HgZnSe₂ (space group Pna2₁), calculated at 300 K | r2SCAN+rVV10 | median free path of the heat carriers 13 nm | median heat-carrier speed 1.4 km s⁻¹ | median heat-carrier lifetime 8.1 ps